DFT results

* Ba₂Mn₂OSe₂F₂ in I4/mmm, No. 139: r2SCAN Neel temperature 93 K, mean field temperature 338 K, Curie Weiss temperature -631 K, magnon bandwidth 34 meV, fastest magnon speed 9.4 km/s